Calculated properties

According to PBE+D3(BJ), a Ga2AlAs2Sb(100) slab (#119) (8.4 Å film) has a CBM depth below vacuum of 3.98 eV.

Experimentally, BaO (NaCl type, Fm-3m) has a smallest direct gap of 3.98 eV (single crystal, 2 K, direct gap at X point). Experimentally, BaO (halite, Fm-3m) has a density of 6.09 g/cm³ (calculated from molar volume). According to HSE06 hybrid DFT, NiAs-type BaO (#194) has a calculated smallest valence-to-conduction band separation at the same k-point of 3.84 eV, a volumetric mass density of 6.23 g/cm3 and a formation energy ΔEcp relative to the most competing phases of 23 meV/atom.

According to r²SCAN+rVV10, the (0001) surface of Pd4Pb5 (R3m) has a surface formation energy of 0.69 J m⁻².

According to r2SCAN meta-GGA, LiLu2CuTe4 (P3m1) has a volumetric mass density of 6.70 g/cm3 and an E_coh per atom of 4.10 eV atom⁻¹.

At the DFT (PBEsol) level, Al3AsSb2 (P3m1) (+3% uniaxial strain along [0001]) shows a reciprocal of the direction-averaged inverse hole effective mass of 0.164 m0, an energy relative to the unstrained structure of 7.388 meV/atom and a uniaxial stress (tension positive) of 2.949 GPa.

At the r2SCAN meta-GGA level, BaThO3 (#63) shows a ΔEf of -3.54 eV atom⁻¹.

At the DFT (PBEsol) level, BaCu2O2 (I4/mmm) shows a ΔEf of -1.00 eV atom⁻¹.

At the rev-vdW-DF2 level, a two-dimensional structure of Bi2S3 (#166) (2 layers) shows a cleavage energy Ecl of 0.30 J m⁻².